DFT results

Formula	Symmetry	System	Method	Remark	Result
TiW2AgAl5(010) slab	Fmm2	6.7 Å film	r2SCAN+rVV10	-	work function 4.44 eV
Bi2Te2Se/GaTe heterobilayer	-	-	r2SCAN+rVV10	-	binding energy 12.83 meV/Å²; spacing 3.748 Å; interface dipole 0.071 eV
SrGaAsO	P63mc	-	r2SCAN meta-GGA	-	electron effective mass 0.14 m_e
4H-ZnS	P63mc	interstitial Zn, in the growth that favours it most	r2SCAN with HSE06 band edges	further charges may be stable	formation energy with Fermi level in mid gap 2.16 eV